DFT results

cubic TiWRuNi in F$\bar{4}$3m was studied in rSCAN, where its unit cell volume equals 223.2 Å³, its number of atoms in the cell equals 16 and its volume per atom equals 13.95 Å³.